Computed values

## (C2H4O)(Br2) (P-1)
r²SCAN+D4 results
cell volume V (18 atoms): 270.5 Å³

## Na2HgSnS3Te (Cm)
r2SCAN results
volume of the unit cell: 446.7 Å³
number of atoms in the cell: 16

## GeSb2Te4 (R3m)
r²SCAN+rVV10 results
unit cell volume (hexagonal axes, Z = 3): 656.5 Å³

## alpha-GaF3
PET-OMat-S (machine-learned potential) results
volume of the unit cell (hexagonal axes): 298.9 Å³
number of atoms in the cell: 24
volume per atom: 12.46 Å³

## AcAlSi (Imma)
r2SCAN results
conventional cell volume: 304.9 Å³
number of formula units Z: 4

## Hg5STe4 (R3m)
PBEsol results
unit cell volume (hexagonal axes): 981.3 Å³
number of formula units Z: 3
volume per atom: 32.71 Å³

## K3Na2AuO2Te (P-4m2)
LDA results
unit cell volume (9 atoms): 224.2 Å³

## BaCaPdAg (C2)
PET-OMat-S (machine-learned potential) results
cell volume: 240.1 Å³
number of atoms in the cell: 8
volume per atom: 30.02 Å³

## Mg8Hg3GeS12 (P1)
r²SCANh results
unit-cell volume (Z = 1): 567.8 Å³

## Cs3BAs2 (C2/c)
HSE06 results
unit cell volume (24 atoms): 962.1 Å³

## LaRhAuGa2 (P4/nmm)
r2SCAN results
cell volume V (Z = 2): 199.3 Å³
volume per atom: 19.93 Å³

## Pt2Ga (P63/mmc)
PET-OMat-S (machine-learned potential) results
unit cell volume: 92.34 Å³
number of atoms in the cell: 6